According to r²SCAN shifted to the HSE06 gap, monoclinic AlAs<sub>3</sub>O<sub>9</sub> (Cc) has a RI (long-wavelength limit) of 1.72, a high-frequency dielectric constant ε<sub>∞</sub> of 2.94, a refractive index at 589 nm of 1.74, a birefringence Δn at long wavelengths of 0.034, a double refraction for 589 nm light of 0.035 and an Abbe coefficient of 46.
At the r²SCAN+rVV10 shifted to the HSE06 gap level, HgH2SCl2 (Cmc21) shows a RI (long-wavelength limit) of 2.00, a high-frequency dielectric constant ε<sub>∞</sub> of 4.01, a refractive index at 589 nm of 2.07, a birefringence Δn at long wavelengths of 0.144, a double refraction for 589 nm light of 0.156 and an Abbe coefficient of 20.
According to r²SCAN shifted to the HSE06 gap, YP3O9 (Cc) has a RI (long-wavelength limit) of 1.55, a high-frequency dielectric constant ε<sub>∞</sub> of 2.40, a refractive index at 589 nm of 1.56, a birefringence Δn at long wavelengths of 0.014, a double refraction for 589 nm light of 0.015 and an Abbe coefficient of 76.
At the r²SCAN shifted to the HSE06 gap level, rhombohedral NaSr<sub>3</sub>SbO<sub>6</sub> (R-3c) shows a RI (long-wavelength limit) of 1.81, a high-frequency dielectric constant ε<sub>∞</sub> of 3.26, a refractive index at 589 nm of 1.83, a birefringence Δn at long wavelengths of 0.009, a double refraction for 589 nm light of 0.010 and an Abbe coefficient of 45.
At the r²SCAN+rVV10 shifted to the HSE06 gap level, monoclinic C<sub>4</sub>H<sub>8</sub>Cl<sub>2</sub>O<sub>2</sub>Sn (P2<sub>1</sub>/c) shows a RI (long-wavelength limit) of 1.67, a high-frequency dielectric constant ε<sub>∞</sub> of 2.80, a refractive index at 589 nm of 1.69, a birefringence Δn at long wavelengths of 0.072, a double refraction for 589 nm light of 0.074 and an Abbe coefficient of 46.
According to r²SCAN+rVV10 shifted to the HSE06 gap, orthorhombic AuPClF<sub>3</sub> (Pnma) has a RI (long-wavelength limit) of 1.84, a high-frequency dielectric constant ε<sub>∞</sub> of 3.39, a refractive index at 589 nm of 1.89, a birefringence Δn at long wavelengths of 0.078, a double refraction for 589 nm light of 0.071 and an Abbe coefficient of 23.
At the r²SCAN+U+rVV10 shifted to the HSE06 gap level, monoclinic K<sub>2</sub>AgFeCl<sub>6</sub> (P2<sub>1</sub>/c) shows a RI (long-wavelength limit) of 2.00, a high-frequency dielectric constant ε<sub>∞</sub> of 4.02, a refractive index at 589 nm of 2.28, a birefringence Δn at long wavelengths of 0.038, a double refraction for 589 nm light of 0.057 and a direct absorption onset at α = 1 μm⁻¹ of 2.45 eV.
At the r²SCAN+rVV10 shifted to the HSE06 gap level, orthorhombic BaLa<sub>2</sub>Se<sub>4</sub> (Cmcm) shows a RI (long-wavelength limit) of 2.44, a high-frequency dielectric constant ε<sub>∞</sub> of 5.96, a refractive index at 589 nm of 2.64, a birefringence Δn at long wavelengths of 0.033, a double refraction for 589 nm light of 0.065 and a direct absorption onset at α = 1 μm⁻¹ of 2.50 eV.